Calculated properties

Task: estimate the HSE06+SOC result for Ge/Zn0.4375Cd0.1875Mg0.375S on Ge(110) (remark: this method failed a lab check: barrier for electrons).
Answer: electron barrier from Ge into Zn₀.₄₃₇₅Cd₀.₁₈₇₅Mg₀.₃₇₅S -0.0245 eV

Task: estimate the HSE06 hybrid DFT result for CaMg₅Se₆ (C2/m, no. 12).
Answer: electronic part of the relative permittivity (εel) 5.77, refractive index 2.40, birefringence magnitude 0.002, sub-gap reflectivity R 0.170 and electronic polarizability 37.7 Å³ per formula unit